DFT results

Crystal, Space group, Theory, Result
Sr3SnS4, "Pm-3m, No. 221", r2SCAN meta-GGA, unit cell volume 215.0 Å³; number of formula units Z 1; volume per atom 26.87 Å³
ZrCuSi2, P4/nmm, r2SCAN meta-GGA, unit-cell volume (Z = 2) 123.8 Å³
Ca2MgSi2, P4/mbm, r2SCAN meta-GGA, unit-cell volume (10 atoms) 234.9 Å³; volume per atom 23.49 Å³
La12HfNi23Rh36, P-6m2, r2SCAN meta-GGA, unit cell volume 1163 Å³; number of formula units Z 1
In3PO7, "R3m, No. 160", PET-OMat-S (machine-learned potential), unit cell volume (hexagonal axes) 477.6 Å³; number of formula units Z 3
PbSnSSe, "Cm, No. 8", r2SCAN meta-GGA, unit cell volume 444.2 Å³; number of atoms in the cell 16
V4CrNi, P4/mmm, PET-OMat-S (machine-learned potential), unit cell volume 76.09 Å³; number of formula units Z 1
CSi3, Pm, GGA-PBEsol, cell volume 176.0 Å³; number of atoms in the cell 12; volume per atom 14.66 Å³